Calculated properties

Within DFT (r2SCAN), Ti$_{2}$TaN$_{3}$ (P31m, No. 157) is found to have a density of 7.096 g/cm³, a mean distance to the nearest neighbour of 1.983 Å, a lattice constant a of 5.563 Å, a lattice constant c of 5.566 Å and a mean distance from the Ti site to its 4 nearest neighbours of 1.993 Å.
Within r2SCAN+rVV10, non-crystalline Sn$_{15}$In$_{10.6}$Ga$_{8.4}$Zr$_{2.6}$O$_{63.5}$ (remark: a learned potential made the glass) is found to have a density of 6.340 g/cm³, a Young's modulus of 122.012 GPa, a mean coordination of the cations of 5.539, a mean bond length of 2.066 Å and a formation energy of -1.954 eV/atom.
RhMo (P4/mmm, No. 123) was studied in DFT (r2SCAN), where its density equals 11.36 g/cm³, its mean distance to the nearest neighbour equals 2.731 Å, its lattice constant a equals 2.731 Å, its lattice constant c equals 3.897 Å and its mean distance from Mo to its 12 nearest neighbours equals 2.739 Å.
Within DFT (r2SCAN), Th$_{3}$Ca$_{2}$Ge$_{3}$C (P6$_{3}$/mcm, No. 193) is found to have a density of 7.60 g/cm³, a cohesive energy of 5.35 eV/atom and a states at Fermi level of 0.178 per eV per atom.
Sn$_{19}$Zn$_{4}$Sr$_{4}$ (I$\bar{4}$3m, No. 217) was studied in DFT (r2SCAN), where its density equals 5.79 g/cm³, its energy above competing phases equals 61 meV/atom and its cohesive energy equals 3.00 eV/atom.
GaInO$_{2}$ (R32, No. 155) was studied in r2SCAN+rVV10, where its density equals 6.17 g/cm³, its energy above competing phases equals 178 meV/atom and its cohesive energy equals 4.41 eV/atom.
Si₀.₆₆La₀.₃₄OxNy glass (N/(N+O) = 0.15) was studied in r2SCAN+rVV10 (remark: a learned potential made the glass), where its density equals 4.11 g/cm³.
In$_{2}$Ru$_{3}$Y$_{12}$ (I4/mmm, No. 139) was studied in DFT (r2SCAN), where its density equals 5.68 g/cm³.